DFT results

compound, method, remark, result
HfGa2 on InAlAs2(001), r2SCAN with HSE06 band edges, this method failed its lab check, electron barrier 0.53 eV; hole barrier 0.83 eV
orthorhombic perovskite-type yttrium orthoaluminate (001) with a titanium nitride (001) overlayer, r2SCAN+rVV10 with HSE06 band edges, -, electron barrier 2.77 eV